Simulation summary

compound; symmetry; functional; result
Co2ScSi2; No. 139; LDA; "cell volume 129.7 Å³; number of formula units Z 2; volume per atom 12.97 Å³"
Hg2BeSSe2; No. 44; PET-OMAD-S (machine-learned potential); "cell volume 277.0 Å³; number of formula units Z 2"
Cu4O9P2; No. 62; r²SCAN; cell volume (60 atoms) 681.0 Å³
SnCr2O5; No. 36; PBE+U; "cell volume 432.3 Å³; number of atoms in the cell 32"
rock-salt ScBi; Fm-3m; vdW-DF-cx; "cell volume 211.3 Å³; number of atoms in the cell 8"
AlIn2BN4; No. 6; PBEsol; "cell volume 90.93 Å³; number of formula units Z 1"
PdBi4O7; No. 12; r²SCAN; cell volume (Z = 2) 353.8 Å³
PtLi; No. 187; r²SCAN; "cell volume (Z = 1) 27.26 Å³; volume per atom 13.63 Å³"
MgTe; No. 216; PET-MAD-S 1.6 (machine-learned potential); "cell volume 269.7 Å³; number of formula units Z 4; volume per atom 33.72 Å³"
NaSrZnAs; Imm2; r²SCAN; "cell volume (Z = 2) 201.1 Å³; volume per atom 25.13 Å³"
CoAlSi; P21/m; HSE03; "cell volume 79.59 Å³; number of atoms in the cell 6"
GaZnLu2GeAsO2; No. 160; r²SCAN; "cell volume (hexagonal axes) 406.8 Å³; number of formula units Z 3; volume per atom 16.95 Å³"